Computed values

Compound; Space group; Case; measured; Method; Remark; Result
rock-salt ErBi; -; -; -; r2SCAN + spin-orbit coupling; The undoped crystal's own electrons and holes change the coefficient by 10 μV/K or more up to 10²¹ per cm³ at 300 K, up to 10²¹ at 600 K and up to 10²¹ at 900 K, and the second set's often at heavier doping and lower temperature too. Those values, of which some even have their sign reversed, hang on the overlap, and on giving electrons and holes the same relaxation time. r2SCAN can close a real gap. In the DFT code and without spin-orbit coupling, HSE06 gives these bands no gap; "undoped Seebeck coefficient with scattering by density of states (300 K) 1 μV/K; undoped Seebeck coefficient with scattering by density of states (600 K) 1 μV/K; undoped Seebeck coefficient with scattering by density of states (900 K) 2 μV/K"
Cs2MgI2Br2; I4/mmm; -; -; r2SCAN+rVV10 shifted to the HSE06 gap; -; "refractive index at 589 nm (across c) 1.84; refractive index at 589 nm (along c) 1.82"
Cu2CrSe4; I-42m; 300 K; -; r2SCAN+rVV10; -; "frequency below which heat is carried in 100 nm grains (50%) 50 cm-1; frequency below which heat is carried in 100 nm grains (90%) 123 cm-1"
Sc4CNS2; P2/m; -; -; DFT-r2SCAN; -; "elastic constant (C11) 277 GPa; elastic constant (C12) 76.0 GPa; elastic constant (C13) 72.8 GPa; elastic constant (C22) 277 GPa; elastic constant (C23) 73.7 GPa; elastic constant (C33) 265 GPa"
Mn5Si3O12; I41/a; -; -; DFT-HSE06; -; calculated least direct gap 2.79 eV
AgCO2; P21/c; -; -; DFT-r2SCAN; -; "percent change of axes for 1 percent of volume (a) 1.07; percent change of axes for 1 percent of volume (b) -0.29; percent change of axes for 1 percent of volume (c) 0.37"
Cu2FeAlO4; P-3m1; +1% biaxial strain in the (10-10) plane; -; DFT-PBEsol; -; calculated band gap 0.00 eV
BaIrCuZn; R3m; -; -; DFT-r2SCAN; -; "plasma frequency 4.17 eV; rms Fermi velocity 5.46 ×10⁵ m/s; resistivity times mean free path 16.3 ×10⁻¹⁶ Ω m²; lowest plasma frequency 2.40 eV; highest plasma frequency 4.82 eV; resistivity times mean free path along best axis 12.4 ×10⁻¹⁶ Ω m²"
Hg2ZnO3; Cmc21; -; -; DFT-r2SCAN; "has imaginary modes; without LO-TO splitting"; highest zone-center phonon 522 cm⁻¹
C10H12CuN4O6S2; P-1; -; -; r2SCAN+rVV10; -; formation energy -0.40 eV per atom
SrCaSi; P4/nmm; -; -; DFT-HSE06; -; calculated band gap 0.85 eV
HfO2; Pmn21; -; HfO2 (phase not stated): band gap 6.0 eV (gate dielectric); DFT-HSE06; -; calculated band gap 5.48 eV
BaMg2S3; Immm; -; -; DFT-r2SCAN; -; distance to the next valence band 0.31 eV
MoO3; Pmc21; -; MoO3 (orthorhombic MoO3 type, Pnma): formation enthalpy -180.3 kcal/mol (298 K); DFT-r2SCAN; -; formation energy -2.06 eV per atom
wurtzite GaN; P63mc; S on N's site next to S on N's site; -; DFT-r2SCAN; -; binding energy (positive if they attract) (S_N(+1) + S_N(+1) → S_N–S_N(+2)) -0.50 eV
strontium vanadate fluorapatite (Sr5V3O12F); -; -; -; DFT-r2SCAN; -; "hole mass (in the ab plane) 35 m_e; hole mass (along c) 32 m_e"
Pb3As2Te2S4; R-3m; -; -; r2SCAN+rVV10; -; "electrons per atom (filled shells, Pb 6s) 1.9; band centre from the valence band top (filled shells, Pb 6s) -7.35 eV; electrons per atom (filled shells, Pb 6p) 1.6; electrons per atom (filled shells, As 4s) 1.9; band centre from the valence band top (filled shells, As 4s) -10.58 eV; electrons per atom (filled shells, As 4p) 2.8"
NbOI3; C2; at 600 K; -; r2SCAN+rVV10; -; lattice thermal conductivity (b) 3.8 W/(m K)
SrAu2SnGe; P4/nmm; -; -; DFT-r2SCAN; -; "shear modulus 25.0 GPa; Young's modulus 67.5 GPa; Poisson ratio 0.35; density 9.64 g/cm³; hydrostatic bulk modulus 74.0 GPa; universal anisotropy index 0.14"
cubic elpasolite Cs2KEuCl6; -; -; -; DFT-HSE06; -; calculated least direct gap 2.80 eV
CsMn(CN)3; Fm-3m; 600 K; -; DFT-r2SCAN; -; cubic forces at classical thermal displacements percent of harmonic 21
HfZrO4; Pc; Al on Hf's site next to Sr on Hf's site, an ordered alloy; -; DFT-HSE06; the host may rearrange around Al_Hf–Sr_Hf(0); binding energy (positive if they attract) (between neutral defects) 1.22 eV
AcPa3O8; R-3m; -; -; DFT-r2SCAN; -; net spin moment (with spin-orbit coupling) 1.64 μB per formula unit
Pd4AlSn; Pnma; -; -; DFT-r2SCAN; -; "electrons per atom (filled shells, Sn 5p) 2.6; band centre from the Fermi level (filled shells, Sn 5p) -3.77 eV"
(110)-oriented K4Ge(P2S6)2 surface; C2/c; top layer S, then K and 2 S, from the bulk band edges; -; r2SCAN+rVV10; -; surface ionization energy 5.56 eV
TeSe; P1; bromine replacing selenium, Wyckoff position 1a (0.5, 0.23, 0.68); -; r2SCAN+rVV10 with HSE06 band edges; further charges may be stable; emission width at 300 K (hole capture at charge 0) 0.32 eV
MgZn4Se5; P3m1; -; -; DFT-r2SCAN; -; "largest shear thickness coupling k2 0.5 %; largest clamped film e31f 0.14 C/m²; largest harvesting figure 0.3 GPa"
KSbO3-type Bi3Ir3O11; -; -; -; DFT-HSE06; -; calculated band gap 0.00 eV
Hf3TiS4Se4; Pm; sheet, 1 layer; -; HSE06+D3; -; cleavage energy 0.25 J/m²
(010)-oriented GaAl4Sb5 surface; Imm2; top layer AlSb, then AlSb and GaSb; -; r2SCAN+rVV10; -; surface energy 0.76 J/m²
Ba2SrIrO6; Fm-3m; -; -; DFT-r2SCAN; -; "mean Bader basin volume (Ba) 24.3 Å³; mean Bader basin volume (Sr) 14.6 Å³; mean Bader basin volume (Ir) 10.2 Å³; mean Bader basin volume (O) 14.0 Å³"
CdHg2SSe2; Cm; tellurium replacing sulfur, on 1 of 6 sublattice sites; -; PET-OMat-S (machine-learned potential); -; substitution energy 0.28 eV